Q: What does r2SCAN with spin–orbit coupling give for holes in monoclinic BaSn₂O₃ (space group C2/c)?
A: The highest power factor over relaxation time (300 K) is 10 ×10¹⁰ W/(m K² s), the highest power factor over relaxation time (600 K) is 22 ×10¹⁰ W/(m K² s) and the highest power factor over relaxation time (900 K) is 35 ×10¹⁰ W/(m K² s).

Task: estimate the r2SCAN with spin–orbit coupling result for negative charge carriers (e⁻) in Bi2Te3-type In₂Te₃ (remark: The undoped crystal's own electrons and holes change the coefficient by 10 μV/K or more up to 10²¹ per cm³ at 300 K, up to 10²¹ at 600 K and up to 10²¹ at 900 K, and the second set's often at heavier doping and lower temperature too. Those values, of which some even have their sign reversed, hang on the overlap, and on giving electrons and holes the same relaxation time. r2SCAN can close a real gap. HSE06 gives these bands no gap).
Answer: highest power factor over relaxation time (600 K) 0.55 ×10¹⁰ W/(m K² s) and highest power factor over relaxation time (900 K) 1.9 ×10¹⁰ W/(m K² s)

Q: What does r2SCAN with spin–orbit coupling give for negative charge carriers (e⁻) in cubic ordered AlSb₀.₁₂₅As₀.₈₇₅ (space group F4̄3m)?
A: The highest power factor over relaxation time (300 K) is 4.9 ×10¹⁰ W/(m K² s), the highest power factor over relaxation time (600 K) is 18 ×10¹⁰ W/(m K² s) and the highest power factor over relaxation time (900 K) is 39 ×10¹⁰ W/(m K² s).

Task: estimate the r2SCAN with spin–orbit coupling result for electrons in ErSCl (space group Pmmn).
Answer: highest power factor over relaxation time (with a coefficient of at least 100 microvolt per K, 300 K) 17 ×10¹⁰ W/(m K² s)

Q: What does HSE06 with spin–orbit coupling give for negative charge carriers (e⁻) in rhombohedral TlInS₂ (space group R3̄m)?
A: The highest power factor over relaxation time (300 K) is 15 ×10¹⁰ W/(m K² s), the highest power factor over relaxation time (600 K) is 39 ×10¹⁰ W/(m K² s) and the highest power factor over relaxation time (900 K) is 62 ×10¹⁰ W/(m K² s).

Q: What does r2SCAN with spin–orbit coupling give for negative charge carriers (e⁻) in rhombohedral ordered Cd₀.₈Zn₀.₂O (space group R3m) (remark: The undoped crystal's own electrons and holes change the coefficient by 10 μV/K or more up to 10¹⁸ per cm³ at 300 K, up to 10¹⁹ at 600 K and up to 10¹⁹ at 900 K, and the second set's often at heavier doping and lower temperature too. Those values hang on the gap, and on giving electrons and holes the same relaxation time. r2SCAN usually makes a gap too narrow)?
A: The highest power factor over relaxation time (300 K) is 0.83 ×10¹⁰ W/(m K² s), the highest power factor over relaxation time (600 K) is 2.8 ×10¹⁰ W/(m K² s) and the highest power factor over relaxation time (900 K) is 5.6 ×10¹⁰ W/(m K² s).

Q: What does HSE06 with spin–orbit coupling give for negative charge carriers (e⁻) in cubic Ba₂AlSbO₆ (space group Fm3̄m)?
A: The highest power factor over relaxation time (300 K) is 2.2 ×10¹⁰ W/(m K² s), the highest power factor over relaxation time (600 K) is 6.0 ×10¹⁰ W/(m K² s) and the highest power factor over relaxation time (900 K) is 11 ×10¹⁰ W/(m K² s).

Task: estimate the r2SCAN with spin–orbit coupling result for negative charge carriers (e⁻) in tetragonal NH₄AgMoS₄ (space group I4̄) (remark: The undoped crystal's own electrons and holes change the coefficient by 10 μV/K or more up to 10¹⁸ per cm³ at 900 K, and the second set's often at heavier doping and lower temperature too. Those values hang on the gap, and on giving electrons and holes the same relaxation time. r2SCAN usually makes a gap too narrow. HSE06 gives these bands a gap of 2.02 eV).
Answer: highest power factor over relaxation time (300 K) 8.9 ×10¹⁰ W/(m K² s), highest power factor over relaxation time (600 K) 24 ×10¹⁰ W/(m K² s) and highest power factor over relaxation time (900 K) 31 ×10¹⁰ W/(m K² s)

Task: estimate the HSE06 with spin–orbit coupling result for negative charge carriers (e⁻) in antiperovskite Sr₃SnO (space group Pm3̄m).
Answer: highest power factor over relaxation time (300 K) 3.0 ×10¹⁰ W/(m K² s), highest power factor over relaxation time (600 K) 9.8 ×10¹⁰ W/(m K² s) and highest power factor over relaxation time (900 K) 18 ×10¹⁰ W/(m K² s)

Q: What does r2SCAN with spin–orbit coupling give for negative charge carriers (e⁻) in rhombohedral Sr₃MgPdO₆ (space group R3̄c) (remark: The electrons are so heavy that they may hop rather than move in bands, which the calculation assumes)?
A: The highest power factor over relaxation time (300 K) is 20 ×10¹⁰ W/(m K² s), the highest power factor over relaxation time (600 K) is 22 ×10¹⁰ W/(m K² s) and the highest power factor over relaxation time (900 K) is 21 ×10¹⁰ W/(m K² s).

Q: What does r2SCAN with spin–orbit coupling give for negative charge carriers (e⁻) in cubic BP?
A: The highest power factor over relaxation time (300 K) is 20 ×10¹⁰ W/(m K² s), the highest power factor over relaxation time (600 K) is 50 ×10¹⁰ W/(m K² s) and the highest power factor over relaxation time (900 K) is 89 ×10¹⁰ W/(m K² s).

Task: estimate the r2SCAN with spin–orbit coupling result for negative charge carriers (e⁻) in orthorhombic CsCuO (space group Cmcm) (remark: The undoped crystal's own electrons and holes change the coefficient by 10 μV/K or more up to 10¹⁸ per cm³ at 900 K, and the second set's often at heavier doping and lower temperature too. Those values hang on the gap, and on giving electrons and holes the same relaxation time. r2SCAN usually makes a gap too narrow. HSE06 gives these bands a gap of 2.20 eV).
Answer: highest power factor over relaxation time (300 K) 11 ×10¹⁰ W/(m K² s), highest power factor over relaxation time (600 K) 27 ×10¹⁰ W/(m K² s) and highest power factor over relaxation time (900 K) 44 ×10¹⁰ W/(m K² s)

Q: What does r2SCAN with spin–orbit coupling give for negative charge carriers (e⁻) in orthorhombic BaAg₂SiSe₄ (space group I222) (remark: The undoped crystal's own electrons and holes change the coefficient by 10 μV/K or more up to 10¹⁸ per cm³ at 900 K, and the second set's often at heavier doping and lower temperature too. Those values hang on the gap, and on giving electrons and holes the same relaxation time. r2SCAN usually makes a gap too narrow. HSE06 gives these bands a gap of 1.23 eV)?
A: The highest power factor over relaxation time (with a coefficient of at least 100 microvolt per K, 300 K) is 2.1 ×10¹⁰ W/(m K² s), the highest power factor over relaxation time (with a coefficient of at least 100 microvolt per K, 600 K) is 9.1 ×10¹⁰ W/(m K² s) and the highest power factor over relaxation time (with a coefficient of at least 100 microvolt per K, 900 K) is 20 ×10¹⁰ W/(m K² s).

Q: What does r2SCAN with spin–orbit coupling give for electrons in HgGa4As4S (space group R3m) (remark: The undoped crystal's own electrons and holes change the coefficient by 10 μV/K or more up to 10¹⁸ per cm³ at 900 K, and the second set's often at heavier doping and lower temperature too. Those values hang on the gap, and on giving electrons and holes the same relaxation time. r2SCAN usually makes a gap too narrow. HSE06 gives these bands a gap of 1.01 eV)?
A: The highest power factor over relaxation time (300 K) is 0.86 ×10¹⁰ W/(m K² s), the highest power factor over relaxation time (600 K) is 2.3 ×10¹⁰ W/(m K² s) and the highest power factor over relaxation time (900 K) is 6.4 ×10¹⁰ W/(m K² s).

Task: estimate the r2SCAN with spin–orbit coupling result for electrons in Sr-åkermanite (Sr2MgSi2O7) (space group P-421m).
Answer: highest power factor over relaxation time (300 K) 2.8 ×10¹⁰ W/(m K² s), highest power factor over relaxation time (600 K) 7.8 ×10¹⁰ W/(m K² s) and highest power factor over relaxation time (900 K) 14 ×10¹⁰ W/(m K² s)

Q: What does HSE06 with spin–orbit coupling give for negative charge carriers (e⁻) in hexagonal Cs₂Pt (space group P6₃/mmc)?
A: The highest power factor over relaxation time (300 K) is 49 ×10¹⁰ W/(m K² s), the highest power factor over relaxation time (600 K) is 96 ×10¹⁰ W/(m K² s) and the highest power factor over relaxation time (900 K) is 120 ×10¹⁰ W/(m K² s).

Q: What does r2SCAN with spin–orbit coupling give for electrons in Ca3Sn2O7 (space group Cmc21)?
A: The highest power factor over relaxation time (300 K) is 2.8 ×10¹⁰ W/(m K² s), the highest power factor over relaxation time (600 K) is 7.6 ×10¹⁰ W/(m K² s) and the highest power factor over relaxation time (900 K) is 13 ×10¹⁰ W/(m K² s).

Task: estimate the r2SCAN with spin–orbit coupling result for holes in trigonal Ba₃SeS₂ (space group P3̄m1).
Answer: highest power factor over relaxation time (300 K) 17 ×10¹⁰ W/(m K² s), highest power factor over relaxation time (600 K) 34 ×10¹⁰ W/(m K² s) and highest power factor over relaxation time (900 K) 45 ×10¹⁰ W/(m K² s)

Q: What does r2SCAN with spin–orbit coupling give for negative charge carriers (e⁻) in tetragonal SrGaAlTe₄ (space group P4/nbm)?
A: The highest power factor over relaxation time (300 K) is 2.8 ×10¹⁰ W/(m K² s), the highest power factor over relaxation time (600 K) is 11 ×10¹⁰ W/(m K² s) and the highest power factor over relaxation time (900 K) is 21 ×10¹⁰ W/(m K² s).

Task: estimate the HSE06 with spin–orbit coupling result for holes in Bi2TeSe2 (space group R3m).
Answer: highest power factor over relaxation time (300 K) 11 ×10¹⁰ W/(m K² s), highest power factor over relaxation time (600 K) 28 ×10¹⁰ W/(m K² s) and highest power factor over relaxation time (900 K) 54 ×10¹⁰ W/(m K² s)

Task: estimate the HSE06 with spin–orbit coupling result for negative charge carriers (e⁻) in tetragonal BaSrAg₂S₂F₂ (space group P4mm).
Answer: highest power factor over relaxation time (300 K) 2.5 ×10¹⁰ W/(m K² s), highest power factor over relaxation time (600 K) 6.7 ×10¹⁰ W/(m K² s) and highest power factor over relaxation time (900 K) 11 ×10¹⁰ W/(m K² s)

Task: estimate the HSE06 with spin–orbit coupling result for negative charge carriers (e⁻) in monoclinic Ca₃Ga₂Ge₄O₁₄ (space group C2).
Answer: highest power factor over relaxation time (300 K) 2.6 ×10¹⁰ W/(m K² s), highest power factor over relaxation time (600 K) 7.1 ×10¹⁰ W/(m K² s) and highest power factor over relaxation time (900 K) 13 ×10¹⁰ W/(m K² s)

Task: estimate the r2SCAN with spin–orbit coupling result for negative charge carriers (e⁻) in defect chalcopyrite CdAl₂Se₄.
Answer: highest power factor over relaxation time (300 K) 2.0 ×10¹⁰ W/(m K² s), highest power factor over relaxation time (600 K) 5.4 ×10¹⁰ W/(m K² s) and highest power factor over relaxation time (900 K) 11 ×10¹⁰ W/(m K² s)

Q: What does HSE06 with spin–orbit coupling give for holes in trigonal In₂Se₃ (space group P3̄m1)?
A: The highest power factor over relaxation time (300 K) is 43 ×10¹⁰ W/(m K² s), the highest power factor over relaxation time (600 K) is 84 ×10¹⁰ W/(m K² s) and the highest power factor over relaxation time (900 K) is 120 ×10¹⁰ W/(m K² s).

Q: What does r2SCAN with spin–orbit coupling give for holes in orthorhombic Y₂GeTaN₅ (space group Cmc2₁) (remark: The undoped crystal's own electrons and holes change the coefficient by 10 μV/K or more up to 10¹⁸ per cm³ at 600 K and up to 10¹⁹ at 900 K, and the second set's often at heavier doping and lower temperature too. Those values, of which some even have their sign reversed, hang on the gap, and on giving electrons and holes the same relaxation time. r2SCAN usually makes a gap too narrow. HSE06 gives these bands a gap of 1.14 eV)?
A: The highest power factor over relaxation time (300 K) is 5.7 ×10¹⁰ W/(m K² s), the highest power factor over relaxation time (600 K) is 16 ×10¹⁰ W/(m K² s) and the highest power factor over relaxation time (900 K) is 24 ×10¹⁰ W/(m K² s).

Task: estimate the r2SCAN with spin–orbit coupling result for holes in monoclinic NaAsS₂ (space group P2₁/c).
Answer: highest power factor over relaxation time (300 K) 10 ×10¹⁰ W/(m K² s), highest power factor over relaxation time (600 K) 19 ×10¹⁰ W/(m K² s) and highest power factor over relaxation time (900 K) 22 ×10¹⁰ W/(m K² s)

Task: estimate the r2SCAN with spin–orbit coupling result for holes in tetragonal BiCuOS (space group P4/nmm) (remark: The undoped crystal's own electrons and holes change the coefficient by 10 μV/K or more up to 10¹⁹ per cm³ at 600 K and up to 10²⁰ at 900 K, and the second set's often at heavier doping and lower temperature too. Those values, of which some even have their sign reversed, hang on the gap, and on giving electrons and holes the same relaxation time. r2SCAN usually makes a gap too narrow. HSE06 gives these bands a gap of 0.97 eV).
Answer: highest power factor over relaxation time (300 K) 25 ×10¹⁰ W/(m K² s), highest power factor over relaxation time (600 K) 44 ×10¹⁰ W/(m K² s) and highest power factor over relaxation time (900 K) 57 ×10¹⁰ W/(m K² s)

Task: estimate the HSE06 with spin–orbit coupling result for negative charge carriers (e⁻) in rhombohedral Sr₃CaPtO₆ (space group R3̄c).
Answer: highest power factor over relaxation time (300 K) 22 ×10¹⁰ W/(m K² s), highest power factor over relaxation time (600 K) 27 ×10¹⁰ W/(m K² s) and highest power factor over relaxation time (900 K) 27 ×10¹⁰ W/(m K² s)

Q: What does HSE06 with spin–orbit coupling give for holes in monoclinic Zn₃SeS₂ (space group Cc)?
A: The highest power factor over relaxation time (300 K) is 11 ×10¹⁰ W/(m K² s), the highest power factor over relaxation time (600 K) is 37 ×10¹⁰ W/(m K² s) and the highest power factor over relaxation time (900 K) is 64 ×10¹⁰ W/(m K² s).

Task: estimate the r2SCAN with spin–orbit coupling result for electrons in Ag2Al2Te3S (space group C2).
Answer: highest power factor over relaxation time (300 K) 2.0 ×10¹⁰ W/(m K² s), highest power factor over relaxation time (600 K) 8.2 ×10¹⁰ W/(m K² s) and highest power factor over relaxation time (900 K) 19 ×10¹⁰ W/(m K² s)

Q: What does r2SCAN with spin–orbit coupling give for negative charge carriers (e⁻) in orthorhombic LiNO₃·3H₂O (space group Cmcm)?
A: The highest power factor over relaxation time (300 K) is 6.4 ×10¹⁰ W/(m K² s), the highest power factor over relaxation time (600 K) is 10 ×10¹⁰ W/(m K² s) and the highest power factor over relaxation time (900 K) is 11 ×10¹⁰ W/(m K² s).

Q: What does HSE06 with spin–orbit coupling give for holes in InAlSb2 (space group P-4m2)?
A: The highest power factor over relaxation time (with a coefficient of at least 100 microvolt per K, 300 K) is 4.7 ×10¹⁰ W/(m K² s) and the highest power factor over relaxation time (with a coefficient of at least 100 microvolt per K, 900 K) is 30 ×10¹⁰ W/(m K² s).